formula  space group  functional  result  observed
K2Hf2S5  No. 15  r2SCAN+rVV10  energy above hull 50 meV/atom; cohesive energy 5.13 eV/atom; density 4.25 g/cm³; formation energy with spin-orbit coupling -1.728 eV/atom  -
RbAcTiO4  P21/m  DFT-r2SCAN  energy above hull 96 meV/atom; cohesive energy 6.02 eV/atom; density 4.49 g/cm³; formation energy with spin-orbit coupling -3.117 eV/atom  -
Bi2Cu2HfO4Se2  No. 139  DFT-r2SCAN  energy above hull 64 meV/atom; cohesive energy 4.69 eV/atom; density 9.32 g/cm³; formation energy with spin-orbit coupling -1.419 eV/atom  -
CsVO3  No. 57  DFT-r2SCAN  energy above hull 0.0 meV/atom; cohesive energy 5.33 eV/atom; density 3.96 g/cm³  -
RbLiPuBr5  No. 15  r2SCAN+rVV10  energy above hull 57 meV/atom; cohesive energy 3.57 eV/atom; density 4.36 g/cm³; formation energy with spin-orbit coupling -1.858 eV/atom  -
lawsonite (CaAl2Si2O7(OH)2·H2O)  No. 63  DFT-r2SCAN  energy above hull 0.0 meV/atom; cohesive energy 5.53 eV/atom; density 3.09 g/cm³  density 3.09 g/cm³ (lawsonite, specific gravity)
Rb2CuBr2Cl4  No. 139  r2SCAN+rVV10  energy above hull 56 meV/atom; cohesive energy 2.84 eV/atom; density 3.58 g/cm³  -
KMg3AlSi3O10(OH)2  P1  DFT-r2SCAN  energy above hull 0.0 meV/atom; cohesive energy 5.64 eV/atom; density 2.77 g/cm³  KMg3AlSi3O10(OH)2 (phlogopite, C2/m): density 2.79 g/cm³